Calculated properties

compound	symmetry	case	functional	result
TaCo2	Fd-3m	(001) biaxial strain, ε = +0.75%	HSE06	calculated E_gap 0.00 eV
InGa2AlN2As2	Pm	pressurized to 2 GPa	HISS	V/N 16.7 Å3/atom